DFT results

| Crystal | Space group | Functional | Nearest neighbours (Fe–Fe) [Å] | Nearest neighbours (Mo–Fe) [Å] | Nearest neighbours (Zr–Fe) [Å] |
|---|---|---|---|---|---|
| rhombohedral ZrMo2Fe9 intermetallic | R-3m, rhombohedral | DFT-r2SCAN | 2.38 | 2.74 | 2.79 |